crystal  space group  method  result
KPbSnBr6  P-31c  r2SCAN+rVV10  unit-cell volume (18 atoms) 655.7 Å³; volume per atom 36.43 Å³
Ag2ZrP2O8  P-3  r²SCAN  conventional cell volume 185.5 Å³; number of formula units Z 1
TiPb3O6  R3  HSE06  unit cell volume (hexagonal axes, 30 atoms) 572.7 Å³
Mg6S2Se3Te  Pm  PET-MAD-S 1.6 (machine-learned potential)  volume of the unit cell 314.1 Å³; number of formula units Z 1; volume per atom 26.17 Å³
Ag2RbSbS4  P3_221  vdW-DF3-opt2  unit-cell volume (24 atoms) 632.9 Å³
InCd  P4/nmm  r2SCAN+rVV10  cell volume V (Z = 2) 93.16 Å³
ZnRbSbI6  P312  SCAN+rVV10  unit cell volume (9 atoms) 392.3 Å³; volume per atom 43.59 Å³
SnNaN  P6_3mc  r2SCANh  volume of the unit cell 103.8 Å³; number of formula units Z 2
MoHgBa2O6  Fm-3m  HSE06  unit cell volume 598.6 Å³; number of formula units Z 4
FePt  C2/m  PBEsol  volume of the unit cell 107.5 Å³; number of formula units Z 4; volume per atom 13.44 Å³
ScPd6Te  P4/mmm  r2SCAN-L  unit cell volume (8 atoms) 132.3 Å³
SbBr3  R-3  PET-OMAD-S+D3(BJ) (machine-learned potential)  cell volume V (hexagonal axes) 738.0 Å³; number of atoms in the cell 24; volume per atom 30.75 Å³
indium vanadate (InVO4)  F-43m  PBEsol  conventional cell volume 630.5 Å³; number of atoms in the cell 24
RhNb2Ta3  P4/mmm  AM05  volume of the conventional unit cell 101.2 Å³; number of atoms in the cell 6; volume per atom 16.87 Å³
A15 SnV3  -  HSE06  unit cell volume (8 atoms) 118.4 Å³
CuPt-ordered GaInAs2  R3m  vdW-DF-cx  volume of the conventional unit cell (hexagonal axes) 316.4 Å³; number of atoms in the cell 12
Mg2Sb4SiBr8  P3m1  r2SCAN+rVV10  unit cell volume (30 atoms) 969.3 Å³
ZrV2N  Cmmm  MACE-MPA-0 (machine-learned potential)  cell volume V (Z = 2) 110.3 Å³
GeBi4Te7  P-3m1  LDA  unit cell volume 378.1 Å³; number of atoms in the cell 12
Ga2In2As3Sb  Cmm2  optB88-vdW  cell volume 458.0 Å³; number of atoms in the cell 16
CrMnP2  P-3m1  PET-OMat-S (machine-learned potential)  conventional cell volume (4 atoms) 49.80 Å³
CuSi2P3  Cc  r²SCAN  volume of the unit cell (24 atoms) 427.9 Å³; volume per atom 17.83 Å³
CaSrBa2C4O12  Pm  SevenNet-l3i5+D3(BJ) (machine-learned potential)  conventional cell volume (20 atoms) 283.7 Å³
NaSbSe2  C2/c  r2SCAN+rVV10  volume of the conventional unit cell (16 atoms) 422.7 Å³